Simulation summary

Q: What does DFT-r2SCAN give for La<sub>4</sub>Rh<sub>2</sub>Pd<sub>5</sub> in P2/m, No. 10?
A: The shear modulus G is 22.7 GPa, the tensile modulus is 63.1 GPa, the Poisson's ratio is 0.39, the ρ<sub>calc</sub> is 8.91 g/cc, the bulk modulus is 96.1 GPa and the Ranganathan–Ostoja-Starzewski anisotropy index is 0.73.

Task: estimate the r2SCAN0 result for Cs<sub>2</sub>AgF<sub>4</sub> in Cmce, No. 64.
Answer: calculated minimum vertical gap between the valence and conduction bands 4.35 eV